Computed values

r²SCAN+U+rVV10 predicts that Ni2Ge(BO3)2 (R-3) has a maximum spin moment within an atomic sphere of 1.69 Bohr magnetons. r²SCAN gives NbMnIr2 (P4/mmm) a maximum spin moment within an atomic sphere of 3.43 Bohr magnetons. r²SCAN gives Ba2Ru3O9 (I23) a maximum spin moment within an atomic sphere of 1.29 Bohr magnetons. r²SCAN+U+rVV10 predicts that Ca3Fe2O5Br2 (I4/mmm) has a maximum spin moment within an atomic sphere of 3.76 Bohr magnetons. r²SCAN predicts that K2RuO4 (Pnma) has a maximum spin moment within an atomic sphere of 0.79 Bohr magnetons and an energy of the lowest competing magnetic order relative to the lowest altermagnetic order of -2.7 meV per magnetic atom. r²SCAN+U predicts that Ca2LaCu2GaO7 (Ima2) has a maximum spin moment within an atomic sphere of 0.60 Bohr magnetons, an avg. spin splitting (VBM − 1 eV to VBM) of 0.011 eV, an avg. spin splitting (CBM to CBM + 1 eV) of 0.011 eV and an energy of the lowest competing magnetic order relative to the lowest altermagnetic order of 0.0 meV per magnetic atom. r²SCAN+U+rVV10 predicts that Rb3Mo2Br9 (P63/mmc) has a maximum spin moment within an atomic sphere of 2.22 Bohr magnetons and an energy of the lowest competing magnetic order relative to the lowest altermagnetic order of -3.8 meV per magnetic atom. r²SCAN+U+rVV10 predicts that Cu2NpBr6 (P2_1/c) has a maximum spin moment within an atomic sphere of 3.01 Bohr magnetons and an energy of the lowest competing magnetic order relative to the lowest altermagnetic order of -0.3 meV per magnetic atom. r²SCAN predicts that Gd5Si3C (P6_3/mcm) has a maximum spin moment within an atomic sphere of 7.19 Bohr magnetons and an energy of the lowest competing magnetic order relative to the lowest altermagnetic order of -22 meV per magnetic atom. r²SCAN+U predicts that CoTiTeO6 (P-31c) has a maximum spin moment within an atomic sphere of 2.68 Bohr magnetons, an avg. spin splitting (VBM − 1 eV to VBM) of 0.023 eV, an avg. spin splitting (CBM to CBM + 1 eV) of 0.007 eV and an energy of the lowest competing magnetic order relative to the lowest altermagnetic order of 1.7 meV per magnetic atom. r²SCAN gives Mn7Ru6 (C2) a maximum spin moment within an atomic sphere of 3.26 Bohr magnetons. r²SCAN+U predicts that Sr3LuCrO6 (R-3c) has a maximum spin moment within an atomic sphere of 2.42 Bohr magnetons, an avg. spin splitting (VBM − 1 eV to VBM) of 0.003 eV, an avg. spin splitting (CBM to CBM + 1 eV) of 0.010 eV and an energy of the lowest competing magnetic order relative to the lowest altermagnetic order of 0.3 meV per magnetic atom. r²SCAN+U predicts that V2O2F3 (Cc) has a maximum spin moment within an atomic sphere of 1.39 Bohr magnetons and an energy of the lowest competing magnetic order relative to the lowest altermagnetic order of -33 meV per magnetic atom. r²SCAN gives AcScIrO6 (P312) a maximum spin moment within an atomic sphere of 1.17 Bohr magnetons. r²SCAN predicts that Sc4Mg3Pd (P4/mmm) has a maximum spin moment within an atomic sphere of 0.26 Bohr magnetons. r²SCAN+U gives garnet-type Na1.5Li1.5FeF6 a maximum spin moment within an atomic sphere of 4.10 Bohr magnetons, an avg. spin splitting (VBM − 1 eV to VBM) of 0.001 eV, an avg. spin splitting (CBM to CBM + 1 eV) of 0.00 eV and an energy of the lowest competing magnetic order relative to the lowest altermagnetic order of 0.2 meV per magnetic atom. r²SCAN gives NiPt6Au (P4/mmm) a maximum spin moment within an atomic sphere of 1.11 Bohr magnetons. r²SCAN predicts that Cr4Rh3Pt (Pmma) has a maximum spin moment within an atomic sphere of 2.97 Bohr magnetons and an energy of the lowest competing magnetic order relative to the lowest altermagnetic order of -88 meV per magnetic atom. r²SCAN gives MnAuZn3 (Cmcm) a maximum spin moment within an atomic sphere of 3.96 Bohr magnetons. r²SCAN+rVV10 gives Re2OBr8 (P-1) a maximum spin moment within an atomic sphere of 0.61 Bohr magnetons. r²SCAN+rVV10 gives ordered NbTe0.5S1.5 (Pm) a maximum spin moment within an atomic sphere of 0.44 Bohr magnetons. r²SCAN+U+rVV10 gives LiTlFe2Cl8 (C2/m) a maximum spin moment within an atomic sphere of 3.89 Bohr magnetons. r²SCAN gives CrPd2Cu2 (C2/m) a maximum spin moment within an atomic sphere of 3.35 Bohr magnetons. r²SCAN gives Hf2CoP2 (P6_3/mmc) a maximum spin moment within an atomic sphere of 0.69 Bohr magnetons.